Computed values

crystal, symmetry, method, remark, result
Ga2O5Ti, #15, HSE06 hybrid DFT, -, computed electronic band gap 4.06 eV
Al3NP2, #186, DFT (PBEsol), without LO-TO splitting, highest optical phonon frequency at Γ 707 cm⁻¹
AuGeO8P2, #12, r2SCAN meta-GGA, -, conduction-band effective mass at 21° from [101] 3.1 m0; conduction-band effective mass at 14° from [10−1] 5.0 m0; me*[010] 7.5 m0
CNNaO, #160, r2SCAN meta-GGA, -, mean atoms-in-molecules (AIM) charge on Na 0.89 e; mean atoms-in-molecules (AIM) charge on C 1.97 e; mean atoms-in-molecules (AIM) charge on O -1.33 e; mean atoms-in-molecules (AIM) charge on N -1.54 e